Simulation summary

## chalcopyrite GaAgSe2
r²SCAN+rVV10 results
vibrational free energy (50 K): 24 meV/atom
vibrational free energy (100 K): 18 meV/atom
vibrational free energy (200 K): -8 meV/atom
vibrational free energy (298 K): -45 meV/atom
vibrational free energy (600 K): -203 meV/atom
vibrational free energy (1000 K): -471 meV/atom

## HfCuRbSe3 (No. 11)
r²SCAN+rVV10 results
electron mass (along b): 0.26 m_e
electron mass (at 7° from a): 1.6 m_e
electron mass (at 7° from the normal to the ab plane): 10 m_e

## AuCuPd2Sc2 (No. 38)
PET-MAD-S 1.6 (machine-learned potential) results
lowest optical phonon at the zone centre (negative if imaginary): 22.14 cm⁻¹

## IrMo2B2 (No. 127)
r²SCAN results
states at the Fermi level per eV per atom of its element (Mo 4d): 0.67
states at the Fermi level per eV per atom of its element (Ir 5d): 0.35
states at the Fermi level per eV per atom of its element (B 2p): 0.047

## MgGeAs2 (No. 122), at a pressure of 0.5 GPa
GGA-PBEsol results
elastic constant C33: 68.64 GPa
elastic constant C44: 36.35 GPa
Poisson's ratio (Hill average): 0.317
longitudinal speed of sound in a polycrystal: 4.688 km/s
transverse speed of sound in a polycrystal: 2.425 km/s
elastic Debye temperature: 278.5 K

## Pm-3m YPd3(110) on I41/amd CaCrO4(101)
r²SCAN+rVV10 with HSE06 band edges results
remark: this method failed a lab check: a barrier's change between two metals on one substrate
electron barrier: 0.24 eV
hole barrier: 3.32 eV

## HfMg6O8 (No. 225), conduction-band electrons
r²SCAN+SOC results
Seebeck coefficient at 600 K (doping 1e+18 per cm³): -459 μV/K
Seebeck coefficient at 600 K (doping 1e+19 per cm³): -264 μV/K
Seebeck coefficient at 600 K (doping 1e+20 per cm³): -100 μV/K

## PdMg2La (No. 63)
r²SCAN results
reflectance (450 nm): 58 %
reflectance (550 nm): 63 %
reflectance (633 nm): 64 %
reflectance (650 nm): 64 %

## Ti2Ir2BiAs (Pm), S on As's site, site 1b at 0.12 0.5 0.88
HSE06 results
remark: further charges may be stable
transition level above valence band (+1/0): 1.16 eV
transition level below conduction band (+1/0): 0.08 eV

## bixbyite In2O3, defect pair of Mo at the In position and Sn at the In position (MoIn–SnIn)
HSE06 results
binding energy (positive if they attract) (Fermi level at the host's own trapped hole's level): -1.01 eV
binding energy (positive if they attract) (Fermi level at mid-gap): -0.98 eV
binding energy (positive if they attract) (Fermi level at the conduction band's bottom): -0.39 eV
binding energy (positive if they attract) (between neutral defects): -0.39 eV

## InCrSc2C (No. 123)
r²SCAN results
electrons per atom (filled shells, In 5p): 2.7
band centre from the Fermi level (filled shells, In 5p): -1.96 eV
electrons per atom (filled shells, C 2p): 3.5
band centre from the Fermi level (filled shells, C 2p): -2.85 eV

## RhRuMn6 (No. 123)
r²SCAN results
formation energy: -0.24 eV/atom

## Nb3Ni3Rh2 (Pmmm)
r²SCAN results
unscreened plasma energy of free electrons: 4.26 eV
least unscreened plasma energy over polarisations: 3.79 eV
lowest plasmon: 9.53 eV
plasmonic quality −ε1/ε2 at 633 nm: 0.04
sunlight absorbed by an opaque piece: 34 %
daylight through a 10 nm film: 11 %

## orthorhombic SrZnO2(001) deposited on monoclinic BiO2(100)
r²SCAN+rVV10 with HSE06 band edges results
valence offset (film less substrate): 1.09 eV
conduction offset (film less substrate): 2.63 eV

## Al4Ga2O9 (No. 165)
r²SCAN results
strongest Raman line: 755 cm-1
strongest Raman line percent of area: 27
strongest Raman line efficiency: 9.5 ×10⁻⁹ per cm per sr
total Raman efficiency: 35 ×10⁻⁹ per cm per sr
mean electronic permittivity: 3.35

## Ag4Au5 (No. 139)
r²SCAN+D3(BJ) results
density of states within about 0.4 eV of the Fermi level: 0.267 states/eV per atom